filled skutterudite LaFe4As12 (Im-3): calculated and measured properties

Lattice constant a
- calculated, PBE: 8.36 Å
- experiment: 8.325 Å (filled skutterudite)
- experiment: 8.327 Å (skutterudite)

Band gap
- calculated, r2SCAN: 0.00 eV
- calculated, optB86b-vdW: 0.00 eV
- calculated, PBE: 0.00 eV
- experiment: 0 eV (a metal, no gap)